{"compound": "Sr2RhCdN", "space_group": "P4/mmm", "system": "uniaxial strain ∥ [001]: +2%, transverse dimensions constant", "method": "PBEsol", "density of states N(E) averaged over approximately EF ± 0.2 eV [states/eV per atom]": 0.412, "E_strain [meV atom⁻¹]": 6.731, "uniaxial stress (+ tensile, − compressive) [GPa]": 4.836}
{"compound": "Pd5Cu", "space_group": "P4/mmm", "method": "PBEsol+SOC", "density of states N(E) averaged over approximately EF ± 0.2 eV [states/eV per atom]": 1.733}
{"compound": "Si3GeSn2", "space_group": "P3m1", "system": "under biaxial strain of -2.25% in the (0001) plane, other dimensions fixed", "method": "vdW-DF3-opt2", "density of states N(E) averaged over approximately EF ± 0.2 eV [states/eV per atom]": 0.029, "E_strain [meV atom⁻¹]": 13.51, "average in-plane stress (tensile positive) [GPa]": -3.828}
{"compound": "HfTiAl2", "space_group": "P4/mmm", "system": "+4.5% shear strain between [001] and [110]", "method": "PBEsol", "density of states N(E) averaged over approximately EF ± 0.2 eV [states/eV per atom]": 0.825, "⟨vF⟩ [10⁵ m/s]": 4.040, "E_strain [meV atom⁻¹]": 12.08, "shear stress τ [GPa]": 5.030}